PBEsol on HSE06 bands + SOC predicts that CB electrons in ordered Mg0.125Cd0.875Te (F-43m, cubic) has a drift mobility at 300 K of 1200 cm²/(V s), a weighted mobility at 300 K of 43 cm²/(V s), a diffusion coefficient at 300 K of 31 cm²/s, a momentum relaxation time at 300 K of 79 fs, an acoustic branches share of resistance to nearest 5 percent of 0.00 and a conductivity mass at 300 K of 0.12 m_e.
PBEsol on HSE06 bands + SOC gives holes in the valence band of 4H-silicon carbide a drift mobility at 300 K of 120 cm²/(V s), a weighted mobility at 300 K of 340 cm²/(V s), a diffusion coefficient at 300 K of 3.1 cm²/s, a momentum relaxation time at 300 K of 90 fs, an acoustic branches share of resistance to nearest 5 percent of 40 and a conductivity mass at 300 K of 1.3 m_e.
PBEsol on HSE06 bands gives CB electrons in hexagonal gallium(II) sulfide (remark: Along at least one direction, the mobility isn't converged; The power factor isn't converged with the carriers' mesh of wavevectors) a drift mobility at 300 K of 98 cm²/(V s), a weighted mobility at 300 K of 190 cm²/(V s), a diffusion coefficient at 300 K of 2.5 cm²/s, a momentum relaxation time at 300 K of 29 fs, a conductivity mass at 300 K of 0.52 m_e and a density of states mass of all valleys at 300 K of 1.5 m_e.